First-principles data

compound  space group  method  remark  result
caesium bismuthide (Cs3Bi)  Fm-3m, No. 225  r²SCAN + SOC  The undoped crystal's own electrons and holes change the coefficient by 10 μV/K or more up to 10¹⁸ per cm³ at 600 K and up to 10¹⁹ at 900 K, and the second set's often at heavier doping and lower temperature too. Those values, of which some even have their sign reversed, hang on the gap, and on giving electrons and holes the same relaxation time. r2SCAN usually makes a gap too narrow. HSE06 gives these bands a gap of 0.54 eV  intrinsic carrier concentration ni at T = 600 K 9e+16 cm^-3; intrinsic carrier concentration ni at T = 900 K 1.3e+18 cm^-3
D023 hafnium trialuminide  I4/mmm, No. 139  r²SCAN + SOC  The undoped crystal's own electrons and holes change the coefficient by 10 μV/K or more up to 10²¹ per cm³ at 300 K, up to 10²¹ at 600 K and up to 10²¹ at 900 K, and the second set's often at heavier doping and lower temperature too. Those values, of which some even have their sign reversed, hang on the overlap, and on giving electrons and holes the same relaxation time  intrinsic carrier concentration ni at T = 300 K 4.5e+21 cm^-3; intrinsic carrier concentration ni at T = 600 K 4.5e+21 cm^-3; intrinsic carrier concentration ni at T = 900 K 4.5e+21 cm^-3
Ga2SiTe  I-42d, No. 122  HSE06 + SOC  -  intrinsic carrier concentration ni at T = 900 K 2.5e+16 cm^-3
Mg2Ba2P3  C2/m, No. 12  HSE06 + SOC  -  intrinsic carrier concentration ni at T = 600 K 1.3e+16 cm^-3; intrinsic carrier concentration ni at T = 900 K 4.8e+17 cm^-3
ScCuCaTe3  P21/m, No. 11  r²SCAN + SOC  The undoped crystal's own electrons and holes change the coefficient by 10 μV/K or more up to 10¹⁹ per cm³ at 600 K and up to 10²⁰ at 900 K, and the second set's often at heavier doping and lower temperature too. Those values, of which some even have their sign reversed, hang on the gap, and on giving electrons and holes the same relaxation time. r2SCAN usually makes a gap too narrow. HSE06 gives these bands a gap of 0.70 eV  intrinsic carrier concentration ni at T = 300 K 8.8e+16 cm^-3; intrinsic carrier concentration ni at T = 600 K 3.6e+18 cm^-3; intrinsic carrier concentration ni at T = 900 K 1.6e+19 cm^-3
TaAgTeO6  P-31c, No. 163  r²SCAN + SOC  The undoped crystal's own electrons and holes change the coefficient by 10 μV/K or more up to 10¹⁹ per cm³ at 900 K, and the second set's often at heavier doping and lower temperature too. Those values, of which some even have their sign reversed, hang on the gap, and on giving electrons and holes the same relaxation time. r2SCAN usually makes a gap too narrow. HSE06 gives these bands a gap of 2.26 eV  intrinsic carrier concentration ni at T = 600 K 1.1e+16 cm^-3; intrinsic carrier concentration ni at T = 900 K 6.7e+17 cm^-3
Cd2HgTe3  Cmc21, No. 36  r²SCAN + SOC  The undoped crystal's own electrons and holes change the coefficient by 10 μV/K or more up to 10¹⁸ per cm³ at 600 K and up to 10¹⁹ at 900 K, and the second set's often at heavier doping and lower temperature too. Those values, of which some even have their sign reversed, hang on the gap, and on giving electrons and holes the same relaxation time. r2SCAN usually makes a gap too narrow. HSE06 gives these bands a gap of 0.76 eV  intrinsic carrier concentration ni at T = 300 K 3.4e+14 cm^-3; intrinsic carrier concentration ni at T = 600 K 8.9e+16 cm^-3; intrinsic carrier concentration ni at T = 900 K 7.7e+17 cm^-3
Bi4O7  P-1  r²SCAN + SOC  The undoped crystal's own electrons and holes change the coefficient by 10 μV/K or more up to 10¹⁸ per cm³ at 900 K, and the second set's often at heavier doping and lower temperature too. Those values hang on the gap, and on giving electrons and holes the same relaxation time. r2SCAN usually makes a gap too narrow. HSE06 gives these bands a gap of 2.14 eV  intrinsic carrier concentration ni at T = 900 K 5.6e+16 cm^-3
Pd2BaS4  P21/m, No. 11  r²SCAN + SOC  The undoped crystal's own electrons and holes change the coefficient by 10 μV/K or more up to 10¹⁸ per cm³ at 900 K, and the second set's often at heavier doping and lower temperature too. Those values hang on the gap, and on giving electrons and holes the same relaxation time. r2SCAN usually makes a gap too narrow. HSE06 gives these bands a gap of 1.78 eV  intrinsic carrier concentration ni at T = 600 K 7.4e+15 cm^-3; intrinsic carrier concentration ni at T = 900 K 4.4e+17 cm^-3
SrCuScSe2S  Cmcm  HSE06 + SOC  -  intrinsic carrier concentration ni at T = 900 K 3.3e+15 cm^-3
BiSrLi  Pnma, No. 62  r²SCAN + SOC  The undoped crystal's own electrons and holes change the coefficient by 10 μV/K or more up to 10¹⁸ per cm³ at 600 K and up to 10¹⁹ at 900 K, and the second set's often at heavier doping and lower temperature too. Those values hang on the gap, and on giving electrons and holes the same relaxation time. r2SCAN usually makes a gap too narrow  intrinsic carrier concentration ni at T = 300 K 1.5e+15 cm^-3; intrinsic carrier concentration ni at T = 600 K 3.8e+17 cm^-3; intrinsic carrier concentration ni at T = 900 K 3.4e+18 cm^-3
Ba6TeSe3S2  C2/m, No. 12  r²SCAN + SOC  -  intrinsic carrier concentration ni at T = 900 K 4.8e+14 cm^-3
WScN3  R3c, No. 161  r²SCAN + SOC  -  intrinsic carrier concentration ni at T = 900 K 2e+16 cm^-3
BaIn2  Imma  r²SCAN + SOC  The undoped crystal's own electrons and holes change the coefficient by 10 μV/K or more up to 10²¹ per cm³ at 300 K, up to 10²¹ at 600 K and up to 10²¹ at 900 K, and the second set's often at heavier doping and lower temperature too. Those values hang on the overlap, and on giving electrons and holes the same relaxation time. r2SCAN can close a real gap. HSE06 gives these bands no gap  intrinsic carrier concentration ni at T = 300 K 3.7e+20 cm^-3; intrinsic carrier concentration ni at T = 600 K 4.1e+20 cm^-3; intrinsic carrier concentration ni at T = 900 K 4.8e+20 cm^-3
ZnY2Se4 spinel  -  HSE06 + SOC  -  intrinsic carrier concentration ni at T = 600 K 3.7e+15 cm^-3; intrinsic carrier concentration ni at T = 900 K 1.4e+17 cm^-3
PbBa  Cmcm, No. 63  r²SCAN + SOC  The undoped crystal's own electrons and holes change the coefficient by 10 μV/K or more up to 10²¹ per cm³ at 300 K, up to 10²¹ at 600 K and up to 10²¹ at 900 K, and the second set's often at heavier doping and lower temperature too. Those values, of which some even have their sign reversed, hang on the overlap, and on giving electrons and holes the same relaxation time. r2SCAN can close a real gap. HSE06 gives these bands no gap  intrinsic carrier concentration ni at T = 300 K 4.6e+20 cm^-3; intrinsic carrier concentration ni at T = 600 K 5.2e+20 cm^-3; intrinsic carrier concentration ni at T = 900 K 6.2e+20 cm^-3